DFT results

Ge4TeSe3 [R3m, #160] / DFT (PBEsol) / isobaric heat capacity at 300 K: 196.56 J/(mol K) / S(298.15 K): 338.24 J/(mol K)
B3PAsSb [P3m1, #156] / DFT (PBEsol) / isobaric heat capacity at 300 K: 103.02 J/(mol K) / S(298.15 K): 94.92 J/(mol K) / orientationally averaged refractive index in the long-wavelength limit: 3.218
Hf2CN4 [P-3m1, #164] / DFT (PBEsol) / isobaric heat capacity at 300 K: 120.68 J/(mol K) / S(298.15 K): 130.97 J/(mol K) / orientationally averaged refractive index in the long-wavelength limit: 2.557 / refractive index difference ne − no: 0.385
GaSiCN [P3m1] / DFT (PBEsol) / isobaric heat capacity at 300 K: 62.64 J/(mol K) / S(298.15 K): 49.68 J/(mol K) / orientationally averaged refractive index in the long-wavelength limit: 2.513 / refractive index difference ne − no: 0.060
CuIn2 [Fm-3m] / r2SCAN meta-GGA / isobaric heat capacity at 300 K: 76.02 J/(mol K) / S(298.15 K): 126.09 J/(mol K)
Cu3AuIn8 [Pm-3m, #221] / r2SCAN meta-GGA / isobaric heat capacity at 300 K: 304.7 J/(mol K) / S(298.15 K): 519.4 J/(mol K)
CaS2 [I4/mcm, #140] / DFT (PBEsol) / isobaric heat capacity at 300 K: 69.09 J/(mol K) / S(298.15 K): 84.15 J/(mol K) / orientationally averaged refractive index in the long-wavelength limit: 2.552
SnPbTi2O6 [I4mm] / r2SCAN meta-GGA / isobaric heat capacity at 300 K: 201.0 J/(mol K) / S(298.15 K): 236.4 J/(mol K)